{"compound": "CuCl(110) deposited on GaP(110)", "method": "HSE06", "remark": "not checked against measurements", "valence band step from GaP to CuCl [eV]": -0.03, "conduction band step from GaP to CuCl [eV]": 0.11}
{"compound": "MoTlOI4", "space_group": "C2, no. 5", "system": "nanosheet, 2 layers", "method": "LDA", "remark": "not the ground state", "maximum local spin moment [Bohr magnetons]": 0.623}
{"compound": "Ga4BiSb3", "space_group": "P-43m", "method": "Meep, on r2SCAN", "wire-grid PER at 365 nm [dB]": 55.2, "wire-grid polarizer transmittance at 365 nm [%]": 57}
{"compound": "lithia", "space_group": "P42/mnm, no. 136", "system": "hole transport", "method": "r2SCAN + SOC", "Seebeck coefficient S at T = 300 K and doping concentration 1e+18 cm⁻³ [μV K⁻¹]": 614, "Seebeck coefficient S at T = 300 K and doping concentration 1e+19 cm⁻³ [μV K⁻¹]": 416, "Seebeck coefficient S at T = 300 K and doping concentration 1e+20 cm⁻³ [μV K⁻¹]": 225, "Seebeck coefficient S at T = 300 K and doping concentration 1e+21 cm⁻³ [μV K⁻¹]": 78}
{"compound": "Ca5Hg3", "space_group": "I4/mcm", "method": "r2SCAN", "Ca 3d partial density of states at the Fermi level per eV per Ca atom": 0.70, "Hg 5d partial density of states at the Fermi level per eV per Hg atom": 0.013}
{"compound": "diindium pentatelluride(I)", "method": "r2SCAN+rVV10", "in-plane electron effective mass [m0]": 0.30, "electron density-of-states effective mass [m0]": 0.69, "effective density of states in the conduction band at 300 K [cm⁻³]": 1.4e+19, "E_CB2 − E_CB1 [eV]": 0.00, "effective mass of a hole (m*h) [m0]": 0.48, "in-plane hole effective mass m*h,∥ [m0]": 0.49}
{"compound": "intermetallic Sr2PtSn", "space_group": "P21/m, no. 11", "method": "r2SCAN", "volume [Å3/atom]": 31.6}
{"compound": "lanthanum gold silicide LaAuSi3", "space_group": "I4mm, no. 107", "method": "r2SCAN", "density of states at the Fermi level with spin-orbit coupling [per eV per atom]": 0.29}
{"compound": "Zr3RhPt2Zn2Al", "space_group": "Amm2, no. 38", "method": "r2SCAN", "remark": "metallic, and in good metals electrons carry most of the heat", "B/G": 3.49, "longitudinal acoustic velocity [km s⁻¹]": 4.71, "transverse sound velocity [km s⁻¹]": 2.15, "Debye sound velocity vD [km s⁻¹]": 2.42, "Debye characteristic temperature [K]": 278, "amorphous limit of the lattice thermal conductivity [W m⁻¹ K⁻¹]": 0.75}
{"compound": "magnesium rhodium arsenide MgRh6As4", "space_group": "P-6m2, no. 187", "method": "r2SCAN", "average phonon frequency of the Mg atoms [1/cm]": 152, "average phonon frequency of the Rh atoms [1/cm]": 146, "average phonon frequency of the As atoms [1/cm]": 194}
{"compound": "intermetallic Fe5RhPt4", "space_group": "Pmmm, no. 47", "method": "r2SCAN", "plasma frequency [eV]": 3.17, "root mean square (RMS) electron velocity on the Fermi surface [×10⁵ m/s]": 3.54, "ρ0 × λ [×10⁻¹⁶ Ω m²]": 18.6, "minimum plasma energy ħω_p [eV]": 2.23, "maximum plasma frequency [eV]": 4.30, "product of bulk resistivity and mean free path (ρ0λ) along the optimal axis [×10⁻¹⁶ Ω m²]": 10.3}
{"compound": "NaErP2S6", "space_group": "P-1, no. 2", "method": "r2SCAN", "average net Bader charge per Na atom [e]": 0.89, "average net Bader charge per Er atom [e]": 2.00, "average net Bader charge per P atom [e]": 1.38, "average net Bader charge per S atom [e]": -0.94}
{"compound": "ordered Mg0.5Cd0.5S", "space_group": "P-4m2, no. 115", "system": "at 300 K", "method": "r2SCAN", "a-axis lattice thermal conductivity [W m⁻¹ K⁻¹]": 10, "lattice contribution to the b-axis thermal conductivity [W m⁻¹ K⁻¹]": 10, "phonon thermal conductivity parallel to c [W m⁻¹ K⁻¹]": 6.5}
{"compound": "Y2CuGa2Ge", "space_group": "P-6m2", "method": "r2SCAN", "electronic DOS at the Fermi energy [per eV per atom]": 0.49}
{"compound": "intermetallic MnFe3Co8Ga4", "space_group": "R-3m, no. 166", "method": "r2SCAN", "elastic stiffness C11 [GPa]": 371, "elastic stiffness C12 [GPa]": 128, "elastic stiffness C13 [GPa]": 94.6, "elastic stiffness C33 [GPa]": 406, "elastic stiffness C44 [GPa]": 88.9, "elastic stiffness C14 [GPa]": 44.5}
{"compound": "rubidium thallium uranium sulfide Rb3Tl2US6", "space_group": "C2/m, no. 12", "method": "HSE06", "computed energy gap for one spin direction [eV]": 1.40}
{"compound": "vanadium aluminum carbide V5AlC2", "space_group": "Cmcm, no. 63", "system": "no spin", "method": "r2SCAN", "computed bandgap [eV]": 0.00}
{"compound": "intermetallic W2PdPt3", "space_group": "Pmm2, no. 25", "method": "r2SCAN", "elastic stiffness C11 [GPa]": 514, "elastic stiffness C12 [GPa]": 245, "elastic stiffness C13 [GPa]": 139, "elastic stiffness C22 [GPa]": 443, "elastic stiffness C23 [GPa]": 235, "elastic stiffness C33 [GPa]": 529}
{"compound": "GeSb4S7", "space_group": "P21/m, no. 11", "system": "fluorine replacing sulfur, site 2e at 0.39 0.25 0.04, in the growth that favours it most", "method": "r2SCAN+rVV10 with HSE06 band edges", "E_form at the VBM (q = +1) [eV]": -0.57, "E_form at the VBM (q = -1) [eV]": 2.19}
{"compound": "intermetallic YMg2Zn2", "space_group": "I4/mmm, no. 139", "method": "r2SCAN", "absorption cross section per particle volume (C_abs/V) for a small sphere immersed in water, 400 to 700 nm [μm²/μm³]": 23, "absorption cross section per particle volume (C_abs/V) for a small sphere immersed in water, 700 to 1350 nm [μm²/μm³]": 5.1}
{"compound": "La5Zn2Ge", "space_group": "I4/mcm", "method": "r2SCAN", "electric field gradient (EFG) Vzz at germanium nuclei [×10²¹ V/m²]": 4.54, "Ge-site field-gradient asymmetry parameter": 0.00}
{"compound": "Be2PN3", "space_group": "Cmc21", "method": "r2SCAN", "remark": "signs depend on the cell's orientation", "purely electronic Pockels coefficient r33 [pm/V]": -0.26, "purely electronic Pockels coefficient r13 [pm/V]": 0.43, "purely electronic Pockels coefficient r51 [pm/V]": 0.42, "purely electronic Pockels coefficient r42 [pm/V]": 0.34, "purely electronic Pockels coefficient r23 [pm/V]": 0.36}
{"compound": "copper ruthenium oxide Cu2Ru3O8", "space_group": "C2/m, no. 12", "system": "(42-1) face, terminated by Cu over Ru3O8", "method": "r2SCAN", "work function Φ [eV]": 5.22}
{"compound": "ZnAl2O4(110)/LiZnN(110)", "method": "r2SCAN+rVV10", "W_sep [J m⁻²]": 1.74, "closest atomic contact across the interface [Å]": 1.80, "interfacial dipole shift [eV]": 0.64}